First-principles data

We ran r2SCAN on LaScAg₂Cd₂P₄ (P3m1, trigonal) (periodic 2/2 multilayer) and found that its CBM effective mass is 0.53 m₀.

When BaCr₂O₄ (Pmmn, orthorhombic) is calculated with r²SCAN+U, the CBM effective mass is 0.92 m₀.

When Ba3V2O8 (R-3m) is calculated with PBEsol, the CBM effective mass is 1.95 m₀.

When Rb3IO5 (Cmcm) is calculated with r2SCAN, the CBM effective mass is 0.63 m₀.